Computed values

Within r²SCAN, triclinic barium cobalt sulfide Ba₆Co₂₅S₂₇ (space group P1̄, #2) is found to have an effective density of states for holes at T = 300 K of 4.9e+19 per cm³, an energy offset ΔE to the next same-spin valence band of 0.05 eV and a ΔE to VB top of opposite spin of 0.06 eV.
a cubic CoSi (110)/cubic CdSe (110) junction was studied in r2SCAN+rVV10, where its shortest nearest-neighbour distance across the interface equals 2.27 angstrom and its interfacial dipole equals 0.61 eV.
Within r²SCAN, trigonal silver gold fluoride AgAuF₆ (space group P312, #149) is found to have a K_0 of 38 GPa.
Within PBEsol, rhombohedral Zr₆CN₅ (space group R32, #155) (remark: without LO-TO splitting) is found to have a highest optical phonon frequency at Γ of 592 1/cm.